Q: What does r²SCAN give for Ga$_3$SiCN$_3$ (Pm, monoclinic)?
A: The isochoric heat capacity (50 K) is 11.2 J/(mol K), the isochoric heat capacity (100 K) is 42.4 J/(mol K), the isochoric heat capacity (200 K) is 94.4 J/(mol K), the isochoric heat capacity (298 K) is 130.4 J/(mol K), the isochoric heat capacity (600 K) is 176.0 J/(mol K) and the isochoric heat capacity (1000 K) is 190.4 J/(mol K).